{"formula": "Li₄U₃TiS₈", "sg": "R3̄m", "xc": "DFT (r2SCAN)", "formation energy per atom [eV per atom]": -1.69}
{"formula": "AgBiOS", "sg": "P4/nmm", "xc": "DFT (r2SCAN)", "mn* parallel to the (001) plane [m_0]": 0.25, "electron m* (∥ c) [m_0]": 0.43}
{"formula": "CaAgTeF", "sg": "P4/nmm", "xc": "DFT (r2SCAN)", "one-dimensional rms displacement of Ag atoms at 298 K [angstrom]": 0.138, "one-dimensional rms displacement of Ca atoms at 298 K [angstrom]": 0.108, "one-dimensional rms displacement of Te atoms at 298 K [angstrom]": 0.102, "one-dimensional rms displacement of F atoms at 298 K [angstrom]": 0.109}
{"formula": "SrIr₂Zn₅", "sg": "Immm", "xc": "DFT (r2SCAN)", "remark": "metallic, and in good metals electrons carry most of the heat", "K/G": 1.91, "longitudinal sound velocity [km/s]": 3.13, "shear wave velocity [km/s]": 1.74, "average speed of sound [km/s]": 1.93, "Debye temperature [K]": 215, "minimum lattice contribution to the thermal conductivity [W m⁻¹ K⁻¹]": 0.51}
{"formula": "Ag₂Ta₄O₁₁", "sg": "R3̄c", "case": "positive charge carriers (holes)", "xc": "HSE06 with spin–orbit coupling", "thermopower S with 1e+18 carriers/cm³ at 600 K [μV K⁻¹]": 792, "thermopower S with 1e+19 carriers/cm³ at 600 K [μV K⁻¹]": 594, "thermopower S with 1e+20 carriers/cm³ at 600 K [μV K⁻¹]": 396, "thermopower S with 1e+21 carriers/cm³ at 600 K [μV K⁻¹]": 200}
{"formula": "Pm-3m RuAl(110) on Pnma LaYO3(100)", "xc": "r2SCAN+rVV10", "shortest nearest-neighbor distance across the interface [angstrom]": 1.91, "interface dipole [eV]": 2.16}
{"formula": "V₂CrRh", "sg": "P4/mmm", "xc": "DFT (r2SCAN)", "calculated energy band gap [eV]": 0.00}
{"formula": "Suzuki-type Li₆MgCl₈", "sg": "Fm3̄m", "xc": "DFT (r2SCAN)", "energy above the convex hull [meV/atom]": 0.0, "cohesive energy Ec [eV per atom]": 3.53, "density ρ [g/cm³]": 2.14}
{"formula": "Sc₂Rh₃Au₃", "sg": "Pmmm", "case": "(111) slab", "xc": "DFT (r2SCAN)", "surface energy σ [J m⁻²]": 1.80}
{"formula": "SmPtAs", "sg": "P6₃/mmc", "xc": "DFT (r2SCAN)", "superconducting critical temperature Tc at μ* = 0.10 without 4f magnetic moments [K]": 0.00, "superconducting critical temperature Tc at μ* = 0.16 without 4f magnetic moments [K]": 0.00}
{"formula": "Mg3Rh2ZnIn3", "sg": "P-62m", "xc": "DFT (r2SCAN)", "absorption cross section per particle volume (C_abs/V) for a small sphere immersed in water, 400 to 700 nm [μm²/μm³]": 16, "absorption cross section per particle volume (C_abs/V) for a small sphere immersed in water, 700 to 1350 nm [μm²/μm³]": 3.8}
{"formula": "LaMnGa₆", "sg": "P4/mmm", "xc": "r2SCAN with spin–orbit coupling", "orbital moment per La atom (M ∥ c) [Bohr magnetons]": -0.002}
{"formula": "MgBe₂S₃", "sg": "Cc", "case": "substitutional phosphorus impurity at the sulfur site", "xc": "the study of a defect (r2SCAN, against HSE06's band edges)", "energy of formation of the defect with the Fermi energy at the gap centre, in the growth limit that favours it [eV]": 1.15}
{"formula": "K₂MgB₄N₄H₂₀", "sg": "I4₁/a", "case": "positive charge carriers (holes)", "xc": "r2SCAN with spin–orbit coupling", "remark": "The holes are so heavy that they may hop rather than move in bands, which the calculation assumes", "thermopower S with 1e+18 carriers/cm³ at room temperature [μV K⁻¹]": 750, "thermopower S with 1e+19 carriers/cm³ at room temperature [μV K⁻¹]": 552, "thermopower S with 1e+20 carriers/cm³ at room temperature [μV K⁻¹]": 353, "thermopower S with 1e+21 carriers/cm³ at room temperature [μV K⁻¹]": 151}
{"formula": "double perovskite Sr₂ScSbO₆", "sg": "P2₁/c", "xc": "DFT (r2SCAN)", "mean vibrational wavenumber of the Sr sublattice [1/cm]": 129, "mean vibrational wavenumber of the Sc sublattice [1/cm]": 301, "mean vibrational wavenumber of the Sb sublattice [1/cm]": 254, "mean vibrational wavenumber of the O sublattice [1/cm]": 408}
{"formula": "SrMg₂Ga₂N₄", "sg": "P4/m", "xc": "DFT (r2SCAN)", "K0 [GPa]": 130}